Simulation summary

We ran r²SCAN on hexagonal Ir₃Zr₅S (P6₃/mcm) and found that its magnetic moment is 0.00 μB per formula unit.
We ran r²SCAN on trigonal CoRuBaO₆ (P3̄1m) (remark: another spin order may be lower) and found that its magnetic moment is 3.05 μB per formula unit.